| Formula | Space group | Functional | Calculated minimum direct band gap [eV] | Calculated fundamental gap including spin–orbit effects [eV] |
|---|---|---|---|---|
| rubidium silver copper telluride RbAg2CuTe2 | C2/m, #12 | r2SCAN+rVV10 | 0.70 | 0.63 |